Calculated properties

With PBEsol, we obtain for K1 P1 Sn1 (P63mc) a cell volume V (6 atoms) of 173.0 Å³ and a volume per atom of 28.84 Å³. Calculations on ErMo2Al4 (I4/mmm) with r²SCAN yield a cell volume V of 238.3 Å³, a number of formula units Z of 2 and a volume per atom of 17.02 Å³. Calculations on AgLaCdF6 (P-6) with r²SCAN yield a cell volume V of 122.3 Å³ and a number of formula units Z of 1. Calculations on KReO4(CO2) (I-4) with r²SCAN yield a cell volume V of 447.7 Å³ and a number of atoms in the cell of 18. Calculations on Mo1 S4 Ta1 (P-6m2) with PBE+D3(BJ) yield a cell volume V of 108.2 Å³ and a number of formula units Z of 1. With r²SCAN, we obtain for Nb1 Ni1 Rh1 (Amm2) a cell volume V (12 atoms) of 168.4 Å³. With PET-OMat-S+D3(BJ) (machine-learned potential), we obtain for AlGaGe2Se2 (P2/m) a cell volume V (12 atoms) of 290.0 Å³ and a volume per atom of 24.17 Å³. With PBEsol, we obtain for CsAuS3 (P21/c) a cell volume V of 576.6 Å³ and a number of atoms in the cell of 20. With SevenNet-0 (machine-learned potential), we obtain for Ni2 Pd1 Pt1 (C2/m) a cell volume V of 107.8 Å³ and a number of formula units Z of 2. Calculations on Ag1 B2 Cu1 Se4 (I-4) with r²SCAN yield a cell volume V (Z = 2) of 289.0 Å³. With PBEsol, we obtain for Mo2 Ta2 W1 (Fmm2) a cell volume V of 324.1 Å³, a number of atoms in the cell of 20 and a volume per atom of 16.21 Å³. With r2SCAN+rVV10, we obtain for C1 N2 Pb1 (Pnma) a cell volume V of 248.3 Å³, a number of atoms in the cell of 16 and a volume per atom of 15.52 Å³. With PBE+D3(BJ), we obtain for Ge2 Se8 Sn1 Zr1 (Pmm2) a cell volume V (12 atoms) of 286.6 Å³. Calculations on YPd2Ag (P4/mmm) with r²SCAN yield a cell volume V (Z = 1) of 71.64 Å³ and a volume per atom of 17.91 Å³. Calculations on Pt (P63/mmc) with PBEsol yield a cell volume V (4 atoms) of 60.31 Å³. Calculations on Cu1 Mg4 O5 (C2) with r2SCAN+U yield a cell volume V of 374.8 Å³ and a number of formula units Z of 4. With r²SCAN, we obtain for LuFeNSe (P4/mmm) (remark: not the ground state) a cell volume V of 64.39 Å³, a number of atoms in the cell of 4 and a volume per atom of 16.10 Å³. With r2SCAN+U, we obtain for Gd2 O15 W4 (P21/c) a cell volume V (Z = 2) of 686.3 Å³. Calculations on Os1 P4 Si2 (Cm) with r²SCAN yield a cell volume V (14 atoms) of 229.6 Å³. Calculations on HfTi3N4 (Cmmm) with r²SCAN yield a cell volume V (16 atoms) of 161.6 Å³. With PBE, we obtain for As1 Cs1 Sb1 Zn1 (P4/nmm) a cell volume V of 258.8 Å³ and a number of formula units Z of 2. With SevenNet-0 (machine-learned potential), we obtain for Ag1 Mn1 (Pm-3m) (remark: not the ground state) a cell volume V of 33.81 Å³, a number of atoms in the cell of 2 and a volume per atom of 16.90 Å³. With r²SCAN, we obtain for CaTiN2 (I-42d) a cell volume V (16 atoms) of 228.8 Å³. With rVV10, we obtain for Ge1 S4 Sb2 (R-3m) a cell volume V (hexagonal axes, 21 atoms) of 490.4 Å³ and a volume per atom of 23.35 Å³. Calculations on BaAl2Te4 (P4/nbm) with PBEsol yield a cell volume V of 475.6 Å³, a number of atoms in the cell of 14 and a volume per atom of 33.97 Å³. With r²SCAN, we obtain for Ir3 Ni1 O6 (P2/m) a cell volume V of 109.7 Å³ and a number of formula units Z of 1. With LDA, we obtain for Al2 Ru5 Ta2 Ti1 (P4/mmm) a cell volume V of 141.0 Å³ and a number of atoms in the cell of 10. With r2SCAN+rVV10, we obtain for hexagonal BaZrSe3 a cell volume V of 283.7 Å³ and a number of atoms in the cell of 10. With r2SCAN+rVV10, we obtain for In1 Na1 O4 Sn1 (Pmc21) a cell volume V (Z = 4) of 340.5 Å³ and a volume per atom of 12.16 Å³. Calculations on Ag1 Ni1 P1 S4 (C2) with r2SCAN+rVV10 yield a cell volume V (Z = 2) of 294.7 Å³. With r²SCAN, we obtain for Ba4 Ca3 Sr2 (C2/m) a cell volume V (Z = 2) of 999.4 Å³. Calculations on Al1 B1 Na2 O4 (I-4) with PBEsol+D3 yield a cell volume V (Z = 2) of 163.8 Å³ and a volume per atom of 10.24 Å³.